DFT results

IrNiCu (I4mm), at 5 GPa
functional: r²SCAN+SOC
average DOS within approximately ±0.2 eV of the Fermi level: 1.219 states/eV per atom
average band velocity magnitude at E<sub>F</sub>: 2.586 10⁵ m/s

Pu<sub>2</sub>ScSe<sub>6</sub>Tl<sub>3</sub> (C2/m)
functional: r²SCAN+rVV10
electric field gradient V<sub>zz</sub> at Sc: 0.45 ×10²¹ V/m²
EFG asymmetry (Sc): 0.15
Sc quadrupolar coupling constant C<sub>Q</sub> (absolute value): 2.37 MHz
highest NQR transition frequency for Sc: 0.507 MHz

At<sub>4</sub>BeZn (C2)
functional: optPBE-vdW
largest normal-mode wavenumber at the simulation cell's Brillouin-zone center: 384.3 1/cm
formation energy referenced to the Ibam phases of BeAt<sub>2</sub> and ZnAt<sub>2</sub>: 7.585 meV per atom

Ag<sub>4</sub>S<sub>4</sub>SeTe (Cm)
functional: DFT-r2SCAN
ρ: 6.381 g/cm3
average nearest-neighbor distance: 2.617 Å
a-axis lattice constant: 12.20 Å
lattice parameter b: 5.327 Å
cell length c: 8.644 Å
interaxial angle β in the conventional cell: 134.8 degrees